Simulation summary

PtI3 (platinum iodide) (space group C2/c), I monovacancy, on the 8f position with (x, y, z) = (0.13, 0.43, 0.14) / DD-RSH-CAM / transition level above valence band (0/-1) 0.62 eV / transition level below conduction band (0/-1) 0.35 eV
FeGeS (space group P21/c) / r2SCAN / shear modulus 118 GPa / Young's modulus 276 GPa / Poisson ratio 0.17 / density 6.35 g/cm³ / hydrostatic bulk modulus 139 GPa / universal anisotropy index 0.39
Ca2Hf3O8 (calcium hafnium oxide) (space group C2/m) / r2SCAN / density 6.75 g/cm³ / energy above competing phases 62 meV/atom / cohesive energy 7.16 eV/atom
intermetallic LaMgAu2Zn (space group I-4m2) / r2SCAN / bulk modulus 82 GPa